Simulation summary

Crystal	Symmetry	System	Functional	Remark	Formation energy of a pair of neighbouring anti-site defects [eV]
Zn₂Si₂As₃P	C2	Si/Zn site exchange, charge: 0	r2SCAN	-	1.17
YAg₂In	Fm3̄m	Ag/In site exchange, charge: 0	r2SCAN	-	0.81
Li₆Zr₆HCl₁₈	P1	Li/Zr site exchange, charge: 0	r2SCAN	-	2.26
YZn₃P₃	P6₃/mmc	Y/Zn site exchange, charge: 0	r2SCAN	ends as another defect, in which an exchanged atom lies far from the site that it was given	2.06